DFT results

1. platinum disulfide (Fd3̄m, #227): r2SCAN unit cell volume (48 atoms) 999.9 Å³, volume per atom 20.83 Å³
2. K3Cu3P2 (R-3m): r2SCAN+rVV10 conventional cell volume (hexagonal axes, 24 atoms) 541.9 Å³
3. ScNi₂Pt₂Au (Imm2, #44): r2SCAN+rVV10 cell volume 177.2 Å³, number of formula units Z 2, volume per atom 14.77 Å³
4. Y₈C₃Se₄S (R3̄m, #166): r2SCAN volume of the conventional unit cell (hexagonal axes, 48 atoms) 997.0 Å³
5. RbMnP (P4/nmm, #129): LDA (remark: doubtful: this method may have relaxed the cell to another structure than the given one) conventional cell volume 149.6 Å³, number of atoms in the cell 6
6. AlMo₃O₆ (Pna2₁, #33): r2SCAN volume of the conventional unit cell 426.0 Å³, number of atoms in the cell 40
7. thallium(I) orthoborate (P6₃/m, #176): PBEsol volume of the conventional unit cell (14 atoms) 272.6 Å³
8. Ge₇Si₃ (Imm2, #44): SevenNet-l3i5 (machine-learned potential) unit cell volume 452.0 Å³, number of formula units Z 2
9. ZrRhP (Pnma, #62): r2SCAN conventional cell volume 183.4 Å³, number of formula units Z 4
10. GdNi2Sn (Pmma): r2SCAN unit cell volume 145.0 Å³, number of atoms in the cell 8, volume per atom 18.12 Å³
11. Ti₂Ta₂In (I4/mmm, #139): r2SCAN volume of the unit cell 182.1 Å³, number of atoms in the cell 10, volume per atom 18.21 Å³
12. MgSc2In (Pmmm): PBEsol unit cell volume 87.95 Å³, number of formula units Z 1
13. Pb₂Mg₄SSe₅ (P3m1, #156): HSE06 unit cell volume 351.3 Å³, number of formula units Z 1
14. LaOs2 (P63/mmc): r2SCANh cell volume (Z = 4) 228.8 Å³, volume per atom 19.07 Å³
15. AgInSn (Ima2, #46): optPBE-vdW conventional cell volume (Z = 4) 292.7 Å³, volume per atom 24.39 Å³
16. Ba3Ti2PbO9 (Cmmm): RPBE volume of the conventional unit cell 438.5 Å³, number of formula units Z 2, volume per atom 14.62 Å³
17. Hf₃In₂Ga (Pbcm, #57): r2SCAN unit cell volume (24 atoms) 496.6 Å³
18. MnFeAl (P6₃/mmc, #194): r2SCAN unit cell volume (Z = 2) 80.16 Å³, volume per atom 13.36 Å³
19. cubic gallium antimonide: r2SCAN unit-cell volume (8 atoms) 230.6 Å³, volume per atom 28.82 Å³
20. Ba₂LaZn (P4mm, #99): r2SCAN unit cell volume 173.1 Å³, number of formula units Z 1
21. AlInGa₂S₆ (R3, #146): PBEsol volume of the unit cell (hexagonal axes) 563.5 Å³, number of formula units Z 3
22. Li₄YZnP₃ (R3m, #160): r2SCAN+rVV10 unit cell volume (hexagonal axes) 425.8 Å³, number of atoms in the cell 27
23. PtCu₆ (R3̄, #148): EAM (force field) conventional cell volume (hexagonal axes, 21 atoms) 244.8 Å³
24. Lu(SH)S (Cmc21): r2SCAN+rVV10 cell volume V (16 atoms) 345.9 Å³, volume per atom 21.62 Å³